DFT results

r²SCAN gives Ba2Pt3Zn [Pmm2] an elastic stiffness constant C11 of 128 GPa, an elastic stiffness constant C12 of 37.0 GPa, an elastic stiffness constant C13 of 79.9 GPa, an elastic stiffness constant C22 of 81.3 GPa, an elastic stiffness constant C23 of 42.1 GPa and an elastic stiffness constant C33 of 129 GPa.
r²SCAN gives Pt5Ga [C2/m] an elastic stiffness constant C46 of -10.1 GPa.
r²SCAN+rVV10 gives glassy GeSiSe (atomic ratio Ge:Si:Se = 39:17:44) (remark: a learned potential made the glass; its conductivities tend to be high) a minimum thermal conductivity κ_min at 300 K from the Cahill model of 0.42 W/(m·K), a Cahill–Pohl κ_min in the high-temperature limit of 0.43 W/(m·K), a longitudinal sound velocity vl of 3.18 km/s and a transverse sound velocity of 1.82 km/s.
r²SCAN gives K2Ge(IO3)6 [R-3] (at 600 K) an a-axis phonon thermal conductivity κph of 1.1 W/(m·K), a κ_lat (b axis) of 1.1 W/(m·K) and a lattice thermal conductivity along the c axis of 0.98 W/(m·K).
HSE06 predicts that NaCoF6 [R-3m] has a size of the largest magnetic moment inside any cobalt atomic sphere of 1.65 μB.
HSE06 gives ordered Rb2KSb0.5As0.5 [P-6m2] a calculated band-gap energy of 0.65 eV.
r²SCAN+rVV10 gives NaC3H2O3N3·H2O [P-1] a heat of formation of -0.92 eV per atom.
r²SCAN predicts that the (001) surface of tetragonal trirutile CrTa2O6 (top layer a half layer of CrO2, then TaO2) has a surface energy σ of 1.54 J/m^2.
r²SCAN predicts that Ce4NiSb4 [P-43m] has a bulk modulus B of 57 GPa.
r²SCAN gives AgCuIn2S4 [I-42m] an average atomic basin volume of silver from Bader analysis of 22.2 Å^3, an average atomic basin volume of copper from Bader analysis of 14.2 Å^3, an average atomic basin volume of indium from Bader analysis of 19.1 Å^3 and an average atomic basin volume of sulfur from Bader analysis of 26.9 Å^3.
r²SCAN gives Mg3MoN3 [Cmcm] a G of 56.6 GPa, a Young's modulus E of 136 GPa, a negative ratio of transverse to axial strain of 0.20, a density of 4.19 g/cm3, a K of 44.1 GPa and a universal elastic anisotropy (AU) of 6.6.
r²SCAN+rVV10 shifted to the HSE06 gap predicts that AuInTe2 [Pccm] has a calculated E_onset − Eg of 0.87 eV, a threshold energy for direct absorption of 10 per micrometer of 2.60 eV, a direct optical absorption coefficient α at λ = 589 nm of 1.7 per μm and a photovoltaic efficiency limit of a 0.5 μm film from direct optical transitions of 12.4 %.
r²SCAN+U gives a neutral missing vanadium atom in vanadium(IV) oxide (VO2) [P4/ncc] (V-rich growth conditions) an E_form of 5.97 eV.
r²SCAN and HSE06 predicts that Mg2Cr3VS8 [R-3m] has an ion-clamped dielectric constant of 6.60, an ionic dielectric constant ε_ion of 3.75, a refr. index of 2.57, an optical birefringence of 0.005, a below-bandgap Fresnel reflectance of 0.193 and an αe of 41.3 Å³ per formula unit.
r²SCAN gives LaAg8Zn4 [I4/mmm] a closest Zn–Zn contact distance of 2.60 angstrom, a shortest Ag–Zn bond length of 2.70 angstrom, a closest Ag–Ag contact distance of 2.81 angstrom and a shortest La–Ag bond length of 3.30 angstrom.
r²SCAN+rVV10 gives the (001) surface of Ba4PtBi2 [I-42d] a surface energy σ of 0.60 J/m^2.
HSE06 gives the XPS O 1s signal of columbite-type calcium metaniobate a core-level binding energy referenced to the VBM of 526.20 eV.
PET-OMAD-S (machine-learned potential) predicts that Ag2CuSbS4 [I-4] has a lowest zone-centre optic mode frequency (negative when imaginary) of 32.15 1/cm, a Tr(κL)/3 at 300 K of 0.947 W/(m·K), a κph(300 K) perpendicular to the c axis of 0.967 W/(m·K), a c-axis κ_lat at 300 K of 0.908 W/(m·K) and an average lattice thermal conductivity of the isotopically pure crystal at 300 K of 0.949 W/(m·K).
r²SCAN predicts that ordered Ba0.5Ca0.5MgSi [P-3m1] has a bulk modulus B of 44 GPa.
isotropic Eliashberg theory in r²SCAN gives Ti4NbC4 [I4/m] an isotropic Eliashberg Tc of 1.7 K.
r²SCAN predicts that ScHf2Rh4Zn [R-3m] has a dip position in the reflection spectrum of 450 nm and a reflectivity at the bottom of the spectral dip of 37 %.
GFN1-xTB (tight binding) predicts that Cu2MgCl4 [Aem2] has an E − E(I-42m ordering) of 21.02 meV per atom.
r²SCAN+rVV10 gives RbBaInP2 [C2/m] a shortest In–P bond length of 2.57 angstrom, a shortest Ba–P bond length of 3.13 angstrom and a shortest Rb–P bond length of 3.30 angstrom.
r²SCAN gives HfTiCu3 [P4/nmm] an elastic stiffness constant C11 of 188 GPa, an elastic stiffness constant C12 of 129 GPa, an elastic stiffness constant C13 of 116 GPa, an elastic stiffness constant C33 of 225 GPa, an elastic stiffness constant C44 of 74.5 GPa and an elastic stiffness constant C66 of 118 GPa.
r²SCAN gives LaMgH5 [Cmcm] a net magnetic moment μ of 0.00 Bohr magnetons per atom.
r²SCAN predicts that Ca2EuV2O8 [R-3m] has a principal component of the electric field gradient at the calcium site of -5.77 ×10²¹ V/m², a (Vxx − Vyy)/Vzz at the Ca site of 0.00, a magnitude of CQ(Ca) of 5.70 MHz, a highest zero-field quadrupole resonance frequency of the Ca nuclei of 1.22 MHz, a principal component of the electric field gradient at the europium site of -27.6 ×10²¹ V/m² and a (Vxx − Vyy)/Vzz at the Eu site of 0.00.
r²SCAN+rVV10 predicts that Tl3CdPu2S6 [C2/m] has a Pu 5f orbital occupancy per atom of 5.1, a Pu 5f-band center vs. VBM (occupied states) of -1.38 eV, a S 3p orbital occupancy per atom of 4.6 and a S 3p-band center vs. VBM (occupied states) of -2.75 eV.
r²SCAN predicts that YTaRh2 [P4/mmm] has a shortest Ta–Rh bond length of 2.68 angstrom and a shortest Y–Rh bond length of 3.11 angstrom.
r²SCAN predicts that Sc5P4O [I4] (remark: metallic, and in good metals electrons carry most of the heat) has a bulk modulus divided by modulus of rigidity of 1.47, a longitudinal sound velocity vL of 7.22 km/s, a transverse elastic wave velocity vt of 4.31 km/s, a Debye-averaged speed of sound of 4.77 km/s, a Debye temperature of 547 K and a κ_min of 1.3 W/(m·K).
r²SCAN predicts that L10 NiCu (calculated at 300 K) has a median free path of the heat carriers of 12 nm, a median speed of heat-carrying phonons of 2.7 km/s and a κ-weighted median phonon relaxation time of 3.8 ps.
a learned potential, harmonic, on a structure that the potential relaxed and DFT didn't gives Ba3Nb32VO56 [Pm] (element: V) a wavenumber of the lowest-lying q = 0 optical phonon computed with an ML potential (negative for an unstable mode) of 87 1/cm, a MLIP highest zone-center phonon frequency without the non-analytical correction of 773 1/cm, a lowest vibrational wavenumber among modes that double the unit cell (machine-learned force field, negative when imaginary) of 57 1/cm, a largest imaginary phonon frequency from a machine-learning potential (given as negative, 0 if none) of 0 1/cm, a maximum phonon frequency (machine-learning potential) of 775 1/cm and a MLIP-predicted mean phonon wavenumber of 363 1/cm.
r²SCAN predicts that VAu8Al2 [Cm] has a V 3d orbital occupancy per atom of 3.8, a normalized first moment of the occupied V 3d projected density of states about EF of -1.43 eV, an Au 5d orbital occupancy per atom of 9.7, a normalized first moment of the occupied Au 5d projected density of states about EF of -4.94 eV, an Al 3p orbital occupancy per atom of 2.5 and a normalized first moment of the occupied Al 3p projected density of states about EF of -4.44 eV.